{"formula": "CaLa₂PtO₆", "sg": "P2₁/c", "case": "electron transport", "xc": "r2SCAN with spin–orbit coupling", "Seebeck coefficient S at T = 900 K and doping concentration 1e+18 cm⁻³ [μV K⁻¹]": -831, "Seebeck coefficient S at T = 900 K and doping concentration 1e+19 cm⁻³ [μV K⁻¹]": -632, "Seebeck coefficient S at T = 900 K and doping concentration 1e+20 cm⁻³ [μV K⁻¹]": -434, "Seebeck coefficient S at T = 900 K and doping concentration 1e+21 cm⁻³ [μV K⁻¹]": -236}
{"formula": "Ir2CuZn", "sg": "P4mm", "xc": "r2SCAN", "volume per atom [Å³/atom]": 13.5}
{"formula": "Hf₄IrSi", "sg": "P4/mcc", "xc": "r2SCAN", "imaginary part of the interband dielectric function at 0.5 eV": 94, "imaginary part of the interband dielectric function at 0.75 eV": 50, "imaginary part of the interband dielectric function at 1 eV": 32, "imaginary part of the interband dielectric function at 1.25 eV": 36, "imaginary part of the interband dielectric function at 1.5 eV": 26, "imaginary part of the interband dielectric function at 2 eV": 19}
{"formula": "AgAsF₆", "sg": "P-31c", "xc": "r2SCAN shifted to the HSE06 gap", "n∞": 1.48, "optical permittivity ε_opt": 2.20, "real part of the complex refractive index at 589 nm": 1.49, "birefringence in the long-wavelength limit": 0.006, "birefringence at 589 nm": 0.007, "constringence": 64}
{"formula": "X2 phase Y₂SiO₅", "case": "Cl_O center, 8f site at (0.09, 0.5, 0.14)", "xc": "HSE06", "(1+/1-) charge transition level above the VBM [eV]": 4.70, "(1+/1-) charge transition level below the CBM [eV]": 1.80}
{"formula": "In₃AlP₃As", "sg": "P3m1", "case": "(0001)-plane biaxial strain: -2.25%", "xc": "PBEsol", "conduction-band effective mass [m0]": 0.07}
{"formula": "Mg4Mn4Sn2SiGe", "sg": "Imm2", "xc": "HSE06", "D(E) averaged from about 0.4 eV below to about 0.4 eV above EF [states/eV per atom]": 0.261, "spin polarisation of the electronic states near the Fermi level [%]": -12.36, "maximum site-projected spin moment [μB]": 4.279, "E_mix (ref. Mg₄Mn₄Si₃Ge and Mg₄Mn₄Sn₃Ge, both I4mm) [meV atom⁻¹]": 12.54}
{"formula": "LaAg2Al", "sg": "Pnma", "xc": "r2SCAN", "unscreened free-carrier plasma energy ħω_p [eV]": 2.32, "lowest unscreened intraband plasma energy over electric-field directions [eV]": 2.26, "lowest bulk plasmon energy [eV]": 11.25, "localized surface plasmon resonance quality factor −ε1/ε2 at 633 nm": 0.26, "fraction of incident sunlight absorbed by an opaque specimen [%]": 40, "light transmittance τv of a 10 nm layer [%]": 25}